First-principles data

LaSc5 (R32); r²SCAN; plasma frequency ω_p: 2.03 eV; root mean square (RMS) electron velocity on the Fermi surface: 1.72 ×10⁵ m/s; ρλ: 22.8 ×10⁻¹⁶ Ω m²; ħω_p,min: 1.88 eV; largest principal value of ω_p: 2.29 eV; ρλ along the most favorable axis: 18.6 ×10⁻¹⁶ Ω m²